| compound | space group | system | theory | remark | result |
|---|---|---|---|---|---|
| Ta4N5 | I4/m | - | r²SCAN | - | mean linear expansion coefficient α at 100 K 2.8 ×10⁻⁶ K⁻¹; mean linear expansion coefficient α at 200 K 4.4 ×10⁻⁶ K⁻¹; mean linear expansion coefficient α at room temperature 5.5 ×10⁻⁶ K⁻¹; mean linear expansion coefficient α at 400 K 6.1 ×10⁻⁶ K⁻¹; mean linear expansion coefficient α at 500 K 6.5 ×10⁻⁶ K⁻¹; mean linear expansion coefficient α at 700 K 6.8 ×10⁻⁶ K⁻¹ |
| Ba3MnS5 | I4/mcm | - | r²SCAN+rVV10 | without LO-TO splitting | highest-frequency Γ mode without LO–TO splitting 444 cm-1 |
| K2Sr3Mn2(P2O7)3 | P21 | - | HSE06 | - | calculated energy band gap 5.51 eV |
| Fr2TlFeO4 | I-4 | - | r²SCAN+U | - | Fe–O nearest-neighbor distance 1.88 Å; Tl–O nearest-neighbor distance 2.16 Å; Fr–O nearest-neighbor distance 3.09 Å |
| B1 zirconium mononitride | - | - | AM05 | - | electronic DOS in a window of about ±0.2 eV centered on the Fermi energy 0.333 states/eV per atom; mean Fermi velocity ⟨v_F⟩ 10.20 10⁵ m/s |
| AuAgPd2In2 | P3m1 | (0001)-plane biaxial strain: +2% | GGA-PBEsol | - | calculated energy band gap 0.00 eV |
| K3Rh2O6 | R-3 | - | r²SCAN | - | electric field gradient V_zz at K -2.65 ×10²¹ V/m²; electric field gradient asymmetry η at the potassium nucleus 0.95; K quadrupolar coupling constant C_Q (absolute value) 3.86 MHz; highest pure quadrupole resonance frequency of potassium 2.20 MHz |
| AlSiO3 | P-31m | -2% [1-100] uniaxial strain | HSE06 | doubtful | conduction-band effective mass 2.40 m_e |
| YAgO3 | Pbcm | - | r²SCAN | - | energy above hull (E_hull) 29 meV atom⁻¹; cohesive energy per atom 5.10 eV per atom; mass density 6.16 g/cm3 |
| RbScSnBr6 | P312 | - | r²SCAN+rVV10 | - | shear modulus μ 3.7 GPa; E 10.1 GPa; ν 0.38; mass density 3.68 g/cm3; bulk modulus under hydrostatic loading 11.3 GPa; universal anisotropy index A^U 6.8 |
| W3Si4O8S6 | C2/m | - | r²SCAN+rVV10 | - | calculated energy band gap 1.71 eV |
| MgCoP | Pnma | - | r²SCAN | - | electronic DOS at the Fermi energy 0.42 per eV per atom |
| RuB3 | I4/mmm | - | r²SCAN | - | net magnetic moment μ 0.00 Bohr magnetons per atom |
| Pd2AuTe6 | P-31m | P-31m atomic arrangement with 33% mixed pairs | HISS | doubtful: it includes the strain energy of another functional's geometry | total energy minus that of the P-31m configuration in which 67% of pairs are unlike 7.536 meV atom⁻¹ |
| half-Heusler LiCaP | - | - | HSE06 | - | calculated smallest valence-to-conduction band separation at the same k-point 2.92 eV |
| amorphous Sb35Se65 | - | - | r²SCAN+rVV10 | a learned potential made the glass | ρ 5.133 g/cm3; formation energy per atom -0.145 eV per atom |